DFT-r2SCAN gives LuSeF in P4/nmm a volume of the conventional unit cell of 101.3 Å³ and a number of atoms in the cell of 6.
SOGGA11 predicts that tetragonal AuIn₂Ti in P4/mmm has a volume of the conventional unit cell (Z = 1) of 80.00 Å³ and a volume per atom of 20.00 Å³.
DFT-r2SCAN gives hexagonal Ba₂SiZn in P6₃/mmc a volume of the conventional unit cell (Z = 2) of 299.2 Å³.
r2SCAN+rVV10 predicts that orthorhombic AuCsPd₂S₄ in Cmmm has a volume of the conventional unit cell (16 atoms) of 433.6 Å³.
DFT-HSE06 gives C40 NbSi₂ in P6₂22 a volume of the conventional unit cell (Z = 3) of 130.0 Å³.
DFT-PBEsol gives strontium hexaferrite (Fe₁₂O₁₉Sr) a volume of the conventional unit cell (64 atoms) of 588.8 Å³.
DFT-PBEsol gives CdAl2S4 in P-42m a volume of the conventional unit cell (Z = 1) of 154.1 Å³.
DFT-HSE06 predicts that rhombohedral Cu₆Si in R-3m has a volume of the conventional unit cell (hexagonal axes, 21 atoms) of 252.4 Å³.
DFT-r2SCAN gives InAlPAs in P2221 a volume of the conventional unit cell of 193.2 Å³ and a number of atoms in the cell of 8.
DFT-r2SCAN predicts that B1 HLi has a volume of the conventional unit cell of 64.32 Å³, a number of formula units Z of 4 and a volume per atom of 8.040 Å³.
DFT-PBEsol gives monoclinic Cd₂Hg₃S₆Zn in Cm a volume of the conventional unit cell of 578.9 Å³ and a number of atoms in the cell of 24.
r2SCAN+rVV10 gives monoclinic FeRb₃S₃ in P2₁/c a volume of the conventional unit cell of 827.4 Å³, a number of atoms in the cell of 28 and a volume per atom of 29.55 Å³.
DFT-r2SCAN predicts that monoclinic AgGe₂Na₅S₇ in C2/c has a volume of the conventional unit cell of 1337 Å³, a number of atoms in the cell of 60 and a volume per atom of 22.28 Å³.
DFT-r2SCAN predicts that Y2Co2Ge2C in C2/m has a volume of the conventional unit cell (14 atoms) of 224.6 Å³.
DFT-PBEsol gives monoclinic AgAs₂Na₅ in C2/m a volume of the conventional unit cell (16 atoms) of 375.2 Å³ and a volume per atom of 23.45 Å³.
DFT-r2SCAN predicts that rhombohedral GeSY₂ in R-3m has a volume of the conventional unit cell (hexagonal axes, Z = 3) of 283.4 Å³.
DFT-HSE06 predicts that tetragonal CoNi₂Pt in P4/mmm (remark: doubtful: it relaxed to a cell whose proportions differ from the given one's by over 8%) has a volume of the conventional unit cell of 51.33 Å³ and a number of atoms in the cell of 4.
DFT (LDA) gives tetragonal NNiSiY in P4/nmm a volume of the conventional unit cell of 103.6 Å³ and a number of formula units Z of 2.
DFT (LDA) gives orthorhombic F₄HgZn in Cmmm a volume of the conventional unit cell of 161.9 Å³ and a number of formula units Z of 2.
DFT-r2SCAN gives tetragonal MgPd₂Zr in I-4m2 a volume of the conventional unit cell of 562.1 Å³ and a number of formula units Z of 8.
DFT-r2SCAN predicts that tetragonal Al₂BaTe₄ in P4/nbm has a volume of the conventional unit cell of 504.6 Å³ and a number of formula units Z of 2.
DFT-PBEsol gives Rh3Pd2 in R-3m a volume of the conventional unit cell (hexagonal axes) of 208.4 Å³ and a number of atoms in the cell of 15.
revTPSS gives orthorhombic Ag₂O₂Pd in Immm a volume of the conventional unit cell of 133.2 Å³ and a number of atoms in the cell of 10.
r2SCAN+U+rVV10 predicts that monoclinic AsCoO₄ in C2/m has a volume of the conventional unit cell of 122.6 Å³ and a number of formula units Z of 2.